DFT results

At the r2SCAN+rVV10 level, Na2ZnPo2 (Ibam) shows a c-axis electron effective mass of 0.13 m0, a m$_{e}$*[100] of 0.14 m0 and an electron effective mass along [010] of 0.14 m0.

According to rVV10, triclinic CF$_{5}$NS$_{2}$ (#2) (P = 3 GPa) has a frequency of the lowest Γ-point optical mode (negative values denote imaginary frequencies) of 56.38 1/cm.

At the r2SCAN+rVV10 shifted to the HSE06 gap level, C14H19N2O2 (Cc) shows an index of refraction at 589 nm for light polarized 38° from the c-axis of 1.52, a refractive index at 589 nm in a direction 37° from the a axis of 1.78 and a n$_{b}$(589 nm) of 1.80.

At the r2SCAN+rVV10 level, Y3SeBr7 (P3m1) shows a n(Y 4d) per atom summed over filled states of 1.7, a n(Se 4p) per atom summed over filled states of 4.6, a normalized first moment of the occupied Se 4p projected density of states about the VBM of -0.57 eV, a n(Br 4p) per atom summed over filled states of 5.4 and a normalized first moment of the occupied Br 4p projected density of states about the VBM of -1.77 eV.

At the r²SCAN level, Sc3SnTe2 (Immm) shows a formation energy per atom of -1.15 eV/atom.

At the revTPSS level, trigonal PdAg$_{2}$ (#164) shows a mean atomic volume of 15.8 Å3/atom.

At the DD-RSH-CAM level, a $\mathrm{Sb_{Ge}}$ center in triclinic K$_{2}$GeSe$_{3}$ (#2) shows a (0/+1) CTL above the VBM of 2.00 eV, a (0/+1) CTL below the CBM of 1.64 eV, a (−1/0) CTL above the VBM of 2.16 eV and a (−1/0) CTL below the CBM of 1.48 eV.

At the r2SCAN+rVV10 with HSE06 band edges level, a $\mathrm{Te_{Sb}}$ center in cubic aluminium antimonide (#216) (Δμ at the growth limit of lowest defect ΔH$_{f}$) (remark: further charges may be stable) shows an E$_{f}$(q = +1, E$_{F}$ = E$_{VBM}$) of -0.41 eV and an E$_{f}$(q = -1, E$_{F}$ = E$_{VBM}$) of 2.87 eV.

According to r²SCAN, orthorhombic ScFe$_{2}$Ge$_{2}$ (#57) has a m*$_{DOS}$ (electrons) of 3.8 m0, a conduction band effective density of states N$_{c}$ at 300 K of 1.9e+20 per cm³, an energy difference from the first conduction band to the next with the same spin of 0.02 eV, a hole effective mass of 0.82 m0, a m*$_{DOS}$,h of 1.6 m0 and a valence band effective density of states N$_{v}$ at 300 K of 5.3e+19 per cm³.

According to r²SCAN, monoclinic K$_{2}$CaHfS$_{4}$ (#10) has a frequency of the lowest Γ-point optical mode (negative values denote imaginary frequencies) of 64.20 1/cm.

According to r²SCAN, K6Au2HgO (C2/m) has a n(O 2p) per atom summed over filled states of 5.4 and a normalized first moment of the occupied O 2p projected density of states about E$_{F}$ of -1.78 eV.

At the r2SCAN+rVV10 level, Si$_{2}$N$_{2}$O(110) with an Os(0001) overlayer (remark: this method failed its lab check) shows an interface separation energy of 2.23 J/m2, a work of adhesion W$_{ad}$ (at most 2γ_metal) of 2.23 J/m2 and a θ$_{c}$ of 113 degrees.